Simulation summary

At the r2SCAN meta-GGA level, VFeRu (space group P-3m1, trigonal) shows an electronic density of states at the Fermi level N(EF) of 0.53 per eV per atom.